| crystal | symmetry | case | theory | result |
|---|---|---|---|---|
| ordered SrMn$_{2}$Si$_{1.5}$Ge$_{0.5}$ | Amm2 | - | PBEsol+DMFT | largest screened d-shell local moment in the paramagnetic phase 2.090 μ_B; max. d-shell μ$_{inst}$ 2.702 μ_B |
| Cu2S | P43212 | O on S's site | r²SCAN with HSE06 band edges | E(0/2−) - E$_{VBM}$ 1.61 eV; E$_{CBM}$ - E(0/2−) 0.13 eV |
| ZrAuZn | P$\bar{6}$2m | - | r²SCAN | interband ε$_{2}$ at 0.5 eV 48; interband ε$_{2}$ at 0.75 eV 24; interband ε$_{2}$ at 1 eV 24; interband ε$_{2}$ at 1.25 eV 31; interband ε$_{2}$ at 1.5 eV 32; interband ε$_{2}$ at 2 eV 29 |
| La6PdGa2 | P-62m | - | r²SCAN | Pd-site V$_{zz}$ 1.40 ×10²¹ V/m²; EFG asymmetry parameter η at the Pd site 0.00; absolute value of the nuclear quadrupole coupling constant of palladium 22.3 MHz; highest ν$_{NQR}$(Pd) 6.68 MHz; Ga-site V$_{zz}$ -0.11 ×10²¹ V/m²; EFG asymmetry parameter η at the Ga site 0.00 |
| Hf$_{3}$RuCN$_{3}$ | Pm$\bar{3}$m | - | HSE | volume 11.4 A^3/atom |
| Ti$_{2}$NbRh$_{3}$ | P4/mmm | - | SevenNet-l3i5 (machine-learned potential) | wavenumber of the lowest-lying optical phonon at the Brillouin zone centre (negative if imaginary) -58.19 cm^-1 |
| NiRuSbO6 | P-31c | - | r²SCAN+U | highest phonon frequency ω$_{max}$ 695 cm^-1; first moment of the normalized phonon density of states 392 cm^-1; Θ$_{D}$ from the first moment of the phonon DOS 752 K; max. phononic bandgap width 36 cm^-1; vibrational zero-point energy 72.9 meV/atom; specific isochoric heat capacity c$_{v}$ at T = 298 K 0.434 J g⁻¹ K⁻¹ |
| HfZrCuAuSn4 | Pmm2 | - | LDA | density of states within about 0.2 eV of the Fermi energy 0.483 states/eV per atom |
| Ti$_{5}$C$_{4}$O | Immm | - | r²SCAN | volume 10.1 A^3/atom |
| Rb2Co3S4 | Ibam | - | r²SCAN | bulk-to-shear modulus ratio 1.79; P-wave velocity V$_{P}$ 3.91 km/s; transverse sound velocity 2.21 km/s; Debye sound velocity v$_{D}$ 2.46 km/s; T$_{Debye}$ 258 K; theoretical minimum κ$_{L}$ 0.58 W/m·K |
| half-Heusler NbIrGe | F-43m | - | r²SCAN | enthalpy of formation -0.73 eV/atom |
| MnFe3Te4 | Cm | - | r²SCAN | second-order elastic constant C$_{44}$ 15.9 GPa; second-order elastic constant C$_{55}$ 19.5 GPa; second-order elastic constant C$_{66}$ 11.5 GPa; second-order elastic constant C$_{15}$ -1.0 GPa; second-order elastic constant C$_{25}$ 0.4 GPa; second-order elastic constant C$_{35}$ -1.5 GPa |